First-principles data

Q: What does r2SCAN, harmonic give for monoclinic Sc9W11Ge4Si12 (Pm, monoclinic) (element: Ge)?
A: The r2SCAN rms vibrational amplitude of Ge per Cartesian direction at 298 K is 0.059 angstrom.